First-principles data

Compound & Symmetry & Theory & Remark & Magnetic moment [μB/formula unit] \\
\hline
N2SeZr2 & P-3m1 & r²SCAN & - & 0.00 \\
Al12Au7NbPd17Zn11 & P3m1 & r²SCAN & - & 0.00 \\
K2Mn3Te4 & Ibam & r²SCAN & - & 0.00 \\
Fe3Ge4RhY2 & P-4m2 & GGA-PBEsol & - & 0.00 \\
Mo2N & P6_3/mmc & r²SCAN+rVV10 & - & 0.00 \\
CaNi4O8 & R-3m & r²SCAN & - & 0.00 \\
C2In2Mn3Ru3 & P4mm & GGA-PBE & another spin order may be lower & 7.55 \\
SrCu7Mn4Ge4PSe15 & P1 & r²SCAN & - & 0.00 \\
LuNOV & P4/mmm & TPSS & - & 0.00 \\
Sr2CdSb2 & Cmc21 & HSE & - & 0.00 \\
Co3Si2Th & P6/mmm & r²SCAN & the magnetic order is undecided & 0.00 \\
Co5Fe7Ni2 & Cmmm & GGA-PBEsol & another spin order may be lower & 29.76 \\
Sr3As4 & Fdd2 & r²SCAN+rVV10 & - & 0.00 \\
Co2VGa & Fm-3m & MS2 & - & 2.0 \\
C2CeSi & I-42d & HSE & - & 0.00 \\
LaNi4Rh & Cmmm & r²SCAN & - & 2.21 \\